Crystal & Symmetry & Case & experimental value & Theory & Remark & Result \\
\hline
VMo$_2$ (001) & C2/m & 4.4 Å slab & - & r²SCAN+rVV10 & - & density of states within about 0.2 eV of the Fermi level 1.339 states/eV per atom \\
SnV$_3$Cl$_8$ & R$\bar{3}$m & - & - & r²SCAN+U+rVV10 & - & energy above hull 64 meV/atom; density 3.22 g/cm³; formation energy with spin-orbit coupling -1.435 eV/atom \\
CaMgSc$_4$S$_8$ & R3m & - & - & DFT-r2SCAN & - & quadrupole coupling size (Mg) 0.652 MHz; highest NQR line (Mg) 0.195 MHz \\
CaC$_2$ & R$\bar{3}$m & - & CaC2 (tetragonal, I4/mmm): density = 2.22 g/cm³ (298 K) & DFT-r2SCAN & - & energy above hull 142 meV/atom; cohesive energy 5.86 eV/atom; density 2.10 g/cm³ \\
α-quartz SiO2 & P3221 & vacancy of Si next to interstitial H & - & DFT-r2SCAN & v_Si–H_i(-1) may not be converged & transition level above valence band (0/-1) 2.41 eV; transition level above valence band (-1/-2) 3.41 eV \\
MoMnAs & - & (110) film, about 8 Å thick (on the ordered crystal's own axes), with Ti for the outermost Mn & - & DFT-PBEsol & - & work function 3.61 eV \\
SiTe$_2$ (310) & Ibam & - & - & r²SCAN+rVV10 & - & surface energy 0.16 J/m2 \\
Zr$_2$TiNi & P4mm & - & - & DFT-r2SCAN & - & width of hyperbolic range 0.00 eV; mean interband ε2 from 800 to 2500 nm 60 \\
4H-SnSe$_2$ & - & - & - & r²SCAN+rVV10 & - & vibrational free energy (50 K) 25 meV/atom; vibrational free energy (100 K) 20 meV/atom; vibrational free energy (200 K) -4 meV/atom; vibrational free energy (298 K) -38 meV/atom; vibrational free energy (600 K) -187 meV/atom; vibrational free energy (1000 K) -445 meV/atom \\
ordered CsK$_{0.75}$Rb$_{0.25}$Te & P$\bar{4}$3m & - & - & DFT-r2SCAN & - & highest zone-centre vibration of the computed cell 94.48 cm⁻¹; energy of mixing from CsRbTe and CsKTe in the F-43m structure 0.343 meV/atom \\
NiAl$_2$S$_4$ & P4$_1$22 & - & - & DFT-r2SCAN & - & electrons per atom (filled shells, Ni 3d) 8.5; band centre from the valence band top (filled shells, Ni 3d) -2.30 eV; electrons per atom (filled shells, Al 3p) 1.6; electrons per atom (filled shells, S 3p) 4.8; band centre from the valence band top (filled shells, S 3p) -3.35 eV \\
L12 TiCo$_3$ & - & (110) in-plane biaxial strain of +1.2% & - & DFT-r2SCAN & doubtful; without LO-TO splitting & top optical phonon 295 cm-1 \\